{"formula": "Ni", "sg": "Fd-3m", "xc": "MACE-MPA-0 (machine-learned potential)", "volume of the unit cell (24 atoms) [Å³]": 275.2}
{"formula": "Li4Mn5Fe3O16", "sg": "Cm", "xc": "PBE+U", "unit cell volume [Å³]": 570.1, "number of formula units Z": 2}
{"formula": "TiPdGe", "sg": "P6₃/mmc", "xc": "r2SCAN+D3(BJ)+SOC", "cell volume (6 atoms) [Å³]": 89.91}
{"formula": "Zn₂STe", "sg": "P3m1", "xc": "Stillinger-Weber (force field)", "cell volume [Å³]": 192.9, "number of formula units Z": 2}
{"formula": "InB2N3", "sg": "Fmm2", "xc": "rVV10", "volume of the conventional unit cell [Å³]": 272.4, "number of formula units Z": 4}
{"formula": "rocksalt SiC", "sg": "Fm3̄m", "xc": "PBE+D3", "unit cell volume (8 atoms) [Å³]": 65.68, "volume per atom [Å³]": 8.210}
{"formula": "Cu₃AsTe₄", "sg": "Pmn2₁", "xc": "GGA-PBEsol", "unit cell volume [Å³]": 413.5, "number of formula units Z": 2}
{"formula": "TiMoSb", "sg": "I4mm", "xc": "HSE06", "unit cell volume [Å³]": 102.6, "number of atoms in the cell": 6}
{"formula": "ScRhAl₅", "sg": "P4/mmm", "xc": "GGA-PBEsol", "cell volume (Z = 1) [Å³]": 117.0}
{"formula": "WPt", "sg": "Amm2", "xc": "r²SCAN", "unit-cell volume (Z = 6) [Å³]": 184.2, "volume per atom [Å³]": 15.35}
{"formula": "MoCl3", "sg": "Pm-3m", "xc": "r²SCAN", "cell volume [Å³]": 108.9, "number of atoms in the cell": 4}
{"formula": "PbSn₂ZnSeS₃", "sg": "Cm", "xc": "GGA-PBEsol", "volume of the unit cell (16 atoms) [Å³]": 391.8}
{"formula": "Ta2AgCo3Ni2", "sg": "Cmmm", "xc": "MACE-MPA-0 (machine-learned potential)", "conventional cell volume [Å³]": 208.3, "number of formula units Z": 2}
{"formula": "LiYMg6", "sg": "P-43m", "xc": "r²SCAN", "conventional cell volume (Z = 4) [Å³]": 765.4}
{"formula": "SnSi3O8", "sg": "Pmm2", "xc": "PET-MAD-S 1.6 (machine-learned potential)", "unit cell volume [Å³]": 212.9, "number of formula units Z": 2}
{"formula": "Sc6GeS3", "sg": "C2/m", "xc": "r²SCAN", "unit cell volume (20 atoms) [Å³]": 413.4}